r2SCAN run on MgTaNbO6 (P2_12_12, No. 18) finished: isochoric heat capacity (50 K) = 18.0 J/(mol K), isochoric heat capacity (100 K) = 59.4 J/(mol K), isochoric heat capacity (200 K) = 127.8 J/(mol K), isochoric heat capacity (298 K) = 164.7 J/(mol K), isochoric heat capacity (600 K) = 205.2 J/(mol K), isochoric heat capacity (1000 K) = 216.9 J/(mol K)
r2SCAN run on Y5PuS6 (C2/m, No. 12) finished: energy above hull = 0.0 meV/atom, cohesive energy = 5.73 eV/atom, states at Fermi level = 0.46 per eV per atom, unenhanced Sommerfeld coefficient = 13.0 mJ/(mol K²), density = 5.71 g/cm³, formation energy with spin-orbit coupling = -2.250 eV/atom
PBEsol+DMFT run on RhSb3S8 (R-3m, No. 166) finished: electronic heat capacity coefficient γ = 13.02 mJ/(mol K²)
r2SCAN+rVV10 run on amorphous tantalum hafnium oxide (Ta0.63Hf0.37O2.315) (remark: a learned potential made the glass) finished: vibrational entropy at 300 K = 2.47 k_B per atom, zero-point energy = 70.5 meV/atom
PBEsol+DMFT run on TiAg (Pmma) finished: electronic heat capacity coefficient γ = 14.324 mJ/(mol K²)
r2SCAN run on SrLaAg2Ge2 (P-3m1, No. 164) finished: energy above hull = 8 meV/atom, cohesive energy = 3.81 eV/atom, states at Fermi level = 0.51 per eV per atom, unenhanced Sommerfeld coefficient = 7.20 mJ/(mol K²), density = 6.51 g/cm³
r2SCAN run on Ba8Sr6Pt (R-3, No. 148) finished: energy above hull = 10 meV/atom, cohesive energy = 2.35 eV/atom, states at Fermi level = 0.85 per eV per atom, unenhanced Sommerfeld coefficient = 30.1 mJ/(mol K²), density = 3.38 g/cm³, formation energy with spin-orbit coupling = -0.156 eV/atom
r2SCAN run on L21 NdCu2In finished: energy above hull = 35 meV/atom, states at Fermi level = 0.32 per eV per atom, unenhanced Sommerfeld coefficient = 3.00 mJ/(mol K²), density = 8.40 g/cm³
r2SCAN run on RuRh2Pt (I4/mmm, No. 139) finished: energy above hull = 32 meV/atom, cohesive energy = 5.72 eV/atom, states at Fermi level = 1.05 per eV per atom, unenhanced Sommerfeld coefficient = 9.92 mJ/(mol K²), density = 14.86 g/cm³, formation energy with spin-orbit coupling = -0.013 eV/atom
r2SCAN run on GdScO3 (R-3, No. 148) finished: isochoric heat capacity (50 K) = 14.5 J/(mol K), isochoric heat capacity (100 K) = 40.5 J/(mol K), isochoric heat capacity (200 K) = 81.0 J/(mol K), isochoric heat capacity (298 K) = 100.0 J/(mol K), isochoric heat capacity (600 K) = 117.5 J/(mol K), isochoric heat capacity (1000 K) = 122.0 J/(mol K)
r2SCAN run on Na4WO5 (P-1, No. 2) finished: isochoric heat capacity (50 K) = 29 J/(mol K), isochoric heat capacity (100 K) = 84 J/(mol K), isochoric heat capacity (200 K) = 162 J/(mol K), isochoric heat capacity (298 K) = 198 J/(mol K), isochoric heat capacity (600 K) = 234 J/(mol K), isochoric heat capacity (1000 K) = 244 J/(mol K)
PBEsol+DMFT run on Ti2Mn4Al3 (P-3m1, No. 164) finished: electronic heat capacity coefficient γ = 83.025 mJ/(mol K²)
r2SCAN run on V2Pd8Ga (C2/m, No. 12) finished: energy above hull = 50 meV/atom, cohesive energy = 4.42 eV/atom, states at Fermi level = 0.74 per eV per atom, unenhanced Sommerfeld coefficient = 19.1 mJ/(mol K²), density = 10.54 g/cm³
PBEsol+DMFT run on Ba3Ni2O6 (I4/mmm, No. 139), -1.6% biaxial strain parallel to (100) finished: electronic heat capacity coefficient γ = 58.05 mJ/(mol K²)
r2SCAN, harmonic run on Cu6InO8 (Fm-3m, No. 225) finished: ratio of the lowest phonon gap's upper edge to its lower (1 if there is no gap) by r2SCAN = 1, zero-point energy by r2SCAN = 64.0 meV per atom, vibrational entropy at 298 K by r2SCAN = 290 J/(mol K)
PBEsol+DMFT run on CaRuPtSi2 (I-4m2, No. 119) finished: electronic heat capacity coefficient γ = 3.620 mJ/(mol K²)
r2SCAN run on Nb4MnRu3 (P4/mmm) finished: energy above hull = 105 meV/atom, cohesive energy = 6.16 eV/atom, states at Fermi level = 0.72 per eV per atom, unenhanced Sommerfeld coefficient = 13.60 mJ/(mol K²), density = 9.83 g/cm³
r2SCAN run on B2 YMg (Pm-3m, No. 221) finished: vibrational entropy (50 K) = 8.6 J/(mol K), vibrational entropy (100 K) = 26.2 J/(mol K), vibrational entropy (200 K) = 54.0 J/(mol K), vibrational entropy (298 K) = 72.4 J/(mol K), vibrational entropy (600 K) = 106.4 J/(mol K), vibrational entropy (1000 K) = 131.8 J/(mol K)
r2SCAN+rVV10 run on Sr4AsPBr2 (P2/m, No. 10) finished: vibrational entropy (50 K) = 50.4 J/(mol K), vibrational entropy (100 K) = 136.0 J/(mol K), vibrational entropy (200 K) = 255.2 J/(mol K), vibrational entropy (298 K) = 331.2 J/(mol K), vibrational entropy (600 K) = 468.0 J/(mol K), vibrational entropy (1000 K) = 569.6 J/(mol K)
PBEsol+DMFT run on W2VS4Te2 (P3m1, No. 156) finished: electronic heat capacity coefficient γ = 35.325 mJ/(mol K²)
r2SCAN+rVV10 run on amorphous Si24.1Al17.5O26.3N32.1 (remark: a learned potential made the glass) finished: vibrational entropy at 300 K = 1.41 k_B per atom, zero-point energy = 103 meV/atom
PBEsol+DMFT run on CuAu-type NbIr, (100)-plane biaxial strain: -2.4%, cell clamped out of plane finished: electronic heat capacity coefficient γ = 3.862 mJ/(mol K²)
r2SCAN+rVV10 run on amorphous Ge-Se-As-S (27 at.% Se, 22 at.% As and 22 at.% S, balance Ge) (remark: a learned potential made the glass) finished: vibrational entropy at 300 K = 4.34 k_B per atom, zero-point energy = 32.7 meV/atom
r2SCAN run on Sr5Rh2Ag (I4/mcm) finished: energy above hull = 0.0 meV/atom, cohesive energy = 3.07 eV/atom, states at Fermi level = 0.66 per eV per atom, unenhanced Sommerfeld coefficient = 12.48 mJ/(mol K²), density = 4.92 g/cm³
r2SCAN run on Fe3Ga4 (C2/m) finished: isochoric heat capacity (50 K) = 44.1 J/(mol K), isochoric heat capacity (100 K) = 105.0 J/(mol K), isochoric heat capacity (200 K) = 151.2 J/(mol K), isochoric heat capacity (298 K) = 163.1 J/(mol K), isochoric heat capacity (600 K) = 171.5 J/(mol K), isochoric heat capacity (1000 K) = 173.6 J/(mol K)
r2SCAN run on Ti4Mo3Ir (Pmmm, No. 47) finished: energy above hull = 72 meV/atom, cohesive energy = 5.68 eV/atom, states at Fermi level = 1.11 per eV per atom, unenhanced Sommerfeld coefficient = 21.04 mJ/(mol K²), density = 9.06 g/cm³, formation energy with spin-orbit coupling = -0.335 eV/atom
r2SCAN run on Ti2V3Al2 (C2/m, No. 12) finished: energy above hull = 43 meV/atom, cohesive energy = 4.63 eV/atom, states at Fermi level = 0.73 per eV per atom, unenhanced Sommerfeld coefficient = 12.11 mJ/(mol K²), density = 4.66 g/cm³
r2SCAN run on SrNi2P2 (I4/mmm) finished: density at 300 K = 5.21 g/cm³, static bulk modulus = 78 GPa, bulk modulus at 0 K = 76 GPa, bulk modulus at 300 K = 74 GPa, heat capacity at constant pressure at 300 K = 118.0 J/(mol K), specific heat at 300 K = 0.443 J/(g K)
r2SCAN+rVV10 run on Sr2P2Se6 (P2_1/c, No. 14) finished: isochoric heat capacity (50 K) = 95 J/(mol K), isochoric heat capacity (100 K) = 163 J/(mol K), isochoric heat capacity (200 K) = 211 J/(mol K), isochoric heat capacity (298 K) = 229 J/(mol K), isochoric heat capacity (600 K) = 244 J/(mol K), isochoric heat capacity (1000 K) = 247 J/(mol K)
r2SCAN run on NdFe2Ge2 (I4/mmm, No. 139) finished: energy above hull = 6 meV/atom, states at Fermi level = 0.42 per eV per atom, unenhanced Sommerfeld coefficient = 5.00 mJ/(mol K²), density = 7.59 g/cm³, net moment without 4f moments = 5.36 μB per formula unit
r2SCAN run on Sc2NiAu (P4/mmm, No. 123) finished: energy above hull = 16 meV/atom, cohesive energy = 4.68 eV/atom, states at Fermi level = 0.68 per eV per atom, unenhanced Sommerfeld coefficient = 6.40 mJ/(mol K²), density = 8.20 g/cm³, formation energy with spin-orbit coupling = -0.668 eV/atom
r2SCAN run on Mn2Co3Zn3 (Pmmm, No. 47) finished: energy above hull = 35 meV/atom, cohesive energy = 3.23 eV/atom, states at Fermi level = 0.29 per eV per atom, unenhanced Sommerfeld coefficient = 5.44 mJ/(mol K²), density = 8.07 g/cm³